DFT results

AgInSeTe [I212121] | r2SCAN meta-GGA | cell volume V: 495.8 Å³ | number of atoms in the cell: 16 | volume per atom: 30.99 Å³
CdAl2Te4 (cadmium aluminum telluride) [I422] | r2SCAN meta-GGA | cell volume: 435.4 Å³ | number of atoms in the cell: 14
Hg3PbS4 (mercury lead sulfide) [P-43m] | r2SCAN meta-GGA | volume of the unit cell: 225.7 Å³ | number of formula units Z: 1
HgMgP4PbSn [I-4] | PBEsol+D3(BJ) | unit cell volume (16 atoms): 400.0 Å³
GaAl2H9 (gallium aluminum hydride) [P-3m1] | GGA-PBE | unit cell volume: 123.1 Å³ | number of atoms in the cell: 12 | volume per atom: 10.26 Å³
BaSrMgPd intermetallic [R3m] | r2SCAN meta-GGA | unit cell volume (hexagonal axes, 12 atoms): 464.3 Å³
ordered LaAl0.25Ga0.75O3 [P-1] | MACE-MPA-0 (machine-learned potential) | volume of the unit cell: 238.7 Å³ | number of atoms in the cell: 20
Li2LaAl [Fm-3m] | GGA-PBE | unit cell volume (Z = 4): 340.6 Å³
InAs [P63/mmc] | GGA-PBEsol | unit cell volume (4 atoms): 91.52 Å³ | volume per atom: 22.88 Å³
zincblende Si0.5Ge0.5 | GGA-PBEsol | cell volume: 170.0 Å³ | number of atoms in the cell: 8
HfTiNbMn3 intermetallic [I4/mmm] | PET-OMat-S (machine-learned potential) | unit-cell volume (24 atoms): 348.2 Å³
H62Mg48O147Si34 [Pm] | r²SCANh | cell volume V: 2898 Å³ | number of formula units Z: 1 | volume per atom: 9.960 Å³
LiSiBO4 [C2221] | r2SCAN meta-GGA | volume of the conventional unit cell: 529.2 Å³ | number of formula units Z: 8
CaIK2N [P4/mmm] | LAK | volume of the conventional unit cell: 153.5 Å³ | number of formula units Z: 1
carbon dioxide (CO2) [Pbcn] | MACE-MPA-0+D3(BJ) (machine-learned potential) | volume of the conventional unit cell: 209.9 Å³ | number of formula units Z: 4 | volume per atom: 17.49 Å³
ordered Sn0.5Si0.5PbO4 [Immm] | GGA-PBEsol | conventional cell volume (24 atoms): 288.1 Å³
BaLa2NiO5 (barium lanthanum nickel oxide) [Immm] | r²SCAN+U | volume of the conventional unit cell: 278.1 Å³ | number of atoms in the cell: 18
CsCl-type HfRu | DFT-LDA | unit cell volume: 32.12 Å³ | number of formula units Z: 1
GdNi intermetallic [Cmcm] | GGA-PBE | volume of the unit cell: 165.0 Å³ | number of formula units Z: 4
ZnZrSe3 (zinc zirconium selenide) [P-3m1] | r2SCAN meta-GGA | unit-cell volume: 258.8 Å³ | number of atoms in the cell: 10 | volume per atom: 25.88 Å³
GaB2NSb2 [P3m1] | HSE06 hybrid DFT | cell volume V (Z = 1): 96.14 Å³
Lu17Al6ZrO36 (lutetium aluminum zirconium oxide) [P1] | r2SCAN meta-GGA | unit-cell volume: 739.8 Å³ | number of atoms in the cell: 60 | volume per atom: 12.33 Å³
Cs2KCa2Cl7 [I4/mmm] | r²SCAN+rVV10 | unit cell volume (24 atoms): 781.2 Å³ | volume per atom: 32.55 Å³
Ca7F3KO12Si3 [P31c] | r2SCAN meta-GGA | cell volume V: 666.6 Å³ | number of formula units Z: 2
Ag5PSe6 [C2/m] | r2SCAN meta-GGA | cell volume (Z = 2): 495.6 Å³
C2H6N4S [P-1] | r²SCAN+rVV10 | volume of the conventional unit cell: 538.7 Å³ | number of atoms in the cell: 52
6R-lead diiodide | PET-OMAD-S+D3(BJ) (machine-learned potential) | conventional cell volume (hexagonal axes): 340.3 Å³ | number of atoms in the cell: 9
InScN2 (indium scandium nitride) [P3m1] | GGA-PBEsol | unit cell volume: 59.13 Å³ | number of formula units Z: 1 | volume per atom: 14.78 Å³
SnSb2 [Cmmm] | r²SCAN+rVV10 | cell volume V (Z = 2): 171.8 Å³ | volume per atom: 28.63 Å³
L12 FeNi3 [Pm-3m] | GGA-PBE | cell volume V (4 atoms): 44.45 Å³ | volume per atom: 11.11 Å³
MnFeCoPd [Amm2] | GGA-PBE | volume of the conventional unit cell: 212.2 Å³ | number of formula units Z: 4
Sc3Ru3GaGe2 (scandium ruthenium gallium germanide) [P-62m] | r2SCAN meta-GGA | cell volume V: 144.8 Å³ | number of atoms in the cell: 9